Simulation summary

crystal & space group & system & theory & remark & result \\
\hline
NaSc2BiO6 & R3 & at 4 GPa & r2SCAN & - & minimum optical phonon frequency ω_min at the Γ point (imaginary modes negative) 157.3 cm^-1 \\
Na3EuBi2S6 & C2/m & - & PBEsol & - & minimum optical phonon frequency ω_min at the Γ point (imaginary modes negative) 56.46 cm^-1 \\
ordered AlSb0.5As0.5 & P4/mmm & - & WC & doubtful & minimum optical phonon frequency ω_min at the Γ point (imaginary modes negative) -46.79 cm^-1 \\
ZrSn2Se4Te2 & P3m1 & ε_biax = +1.5% in the (0001) plane & r²SCAN+D3(BJ) & - & minimum optical phonon frequency ω_min at the Γ point (imaginary modes negative) 16.85 cm^-1 \\
ZrSn2O6 & P-31m & - & LDA & - & minimum optical phonon frequency ω_min at the Γ point (imaginary modes negative) 98.76 cm^-1; orientationally averaged electronic relative permittivity εr,∞ 4.591; n∞ (orientational average) 2.143; Δn (ne − no) -0.051 \\
HgScAu2Si2 & P-6m2 & (0001) biaxial strain, ε∥ = +4.5%, ε⊥ = 0 & PET-OMAD-S (machine-learned potential) & - & minimum optical phonon frequency ω_min at the Γ point (imaginary modes negative) 33.20 cm^-1 \\
TaMoPd2 & Cmmm & - & PET-OMAD-S (machine-learned potential) & - & minimum optical phonon frequency ω_min at the Γ point (imaginary modes negative) 81.48 cm^-1 \\
B3N2P & I-4m2 & - & PET-OMat-S (machine-learned potential) & - & minimum optical phonon frequency ω_min at the Γ point (imaginary modes negative) 312.4 cm^-1; average lattice thermal conductivity at 300 K 155.7 W m-1 K-1; lattice thermal conductivity κ⊥ (normal to c) at 300 K 182.6 W m-1 K-1; mean phonon thermal conductivity κph at 300 K, excluding phonon-isotope scattering 170.8 W m-1 K-1 \\